Simulation summary

Calculations on SrCa₃Cu₄ in No. 156 (+1% axial strain in the [1-100] direction) with BEEF-vdW yield a DOS within ~0.2 eV of E_F of 0.556 states/eV per atom.
Calculations on LaCu₁₀Ag in No. 47 with DFT-r2SCAN yield an Im ε_inter at ħω = 0.5 eV of 118, an Im ε_inter at ħω = 0.75 eV of 76, an Im ε_inter at ħω = 1 eV of 40, an Im ε_inter at ħω = 1.25 eV of 32, an Im ε_inter at ħω = 1.5 eV of 23 and an Im ε_inter at ħω = 2 eV of 14.
Calculations on Zr substituting for Sm in RbSmO₂ in No. 166 (in the growth limit that most favours this defect) with r2SCAN with HSE06 band edges (remark: further charges may be stable) yield a formation energy with the Fermi level at midgap of -0.79 eV.
With r2SCAN+rVV10, we obtain for Fd-3m LiZn(100) on Fm-3m Cu(111), fit 3 a work of separation W_sep of 2.26 J/m², a shortest film–substrate distance of 2.39 angstrom and a work function difference (film minus the substrate) of -1.61 eV.
Calculations on Ag₃Zn₃Ga₂ in No. 12 with DFT-r2SCAN yield an elastic constant C11 of 156 GPa, an elastic constant C12 of 69.7 GPa, an elastic constant C13 of 55.2 GPa, an elastic constant C22 of 78.9 GPa, an elastic constant C23 of 88.8 GPa and an elastic constant C33 of 138 GPa.
Calculations on the neutral Au self-interstitial in CaAuAl in No. 62 (supercell size: 24 atoms, reference: pure elements) with optB88-vdW (remark: doubtful: it includes the strain energy of another functional's geometry) yield a ΔE_f of 1.28 eV.
With DFT-r2SCAN, we obtain for HfRu5Ga4 in P4/mmm a product of resistivity and electron mean free path along the least favourable axis of 17.8 ×10⁻¹⁶ Ω m² and a spin polarization P of the electric current of 1 %.
Calculations on VCo₂Si₃ in No. 160 with v2-sregTM yield a DOS within ~0.4 eV of E_F of 0.487 states/eV per atom.
Calculations on SrMg2Hf2O7 in I4/mmm with DFT-r2SCAN yield an average Bader charge of Sr of 1.65 e, an average Bader charge of Mg of 1.75 e, an average Bader charge of Hf of 2.68 e and an average Bader charge of O of -1.50 e.
Calculations on MnCoP2 in P21/m with DFT-r2SCAN yield a product of resistivity and electron mean free path along the least favourable axis of 41.3 ×10⁻¹⁶ Ω m².
Calculations on Y₄SbAs₂Se in No. 10 with r2SCAN+rVV10 yield a total DOS at the Fermi energy calculated with SOC of 0.22 per eV per atom.
Calculations on SrCuAuGe₂ in No. 119 with DFT-r2SCAN yield a free-carrier plasma frequency of 5.70 eV, an RMS Fermi velocity of 9.14 ×10⁵ m/s, a product of electrical resistivity ρ and carrier mean free path λ of 14.0 ×10⁻¹⁶ Ω m², a lowest Drude plasma frequency of 5.14 eV, a largest principal value of ω_p of 6.69 eV and a ρ × λ (best axis) of 11.0 ×10⁻¹⁶ Ω m².
With DFT-r2SCAN, we obtain for AgZn₃Al₃ in No. 176 an Im ε_inter at ħω = 0.5 eV of 253, an Im ε_inter at ħω = 0.75 eV of 124, an Im ε_inter at ħω = 1 eV of 78, an Im ε_inter at ħω = 1.25 eV of 59, an Im ε_inter at ħω = 1.5 eV of 42 and an Im ε_inter at ħω = 2 eV of 21.
Calculations on ScNi₄P₂ in No. 136 with DFT-r2SCAN yield a Sc-site V_zz of -1.68 ×10²¹ V/m², a Sc-site field-gradient asymmetry parameter of 0.60, a magnitude of the Sc quadrupole coupling constant of 8.94 MHz, a highest NQR transition frequency for Sc of 1.85 MHz, a Ni-site V_zz of -1.69 ×10²¹ V/m² and a Ni-site field-gradient asymmetry parameter of 0.03.
With DFT-r2SCAN, we obtain for SrZn₂InGa in No. 107 a calculated band gap E_g of 0.00 eV.
With TPSS, we obtain for the (010) surface of BaMg2S3 in Immm (12.9 Å film) a surface ionization potential of 4.75 eV.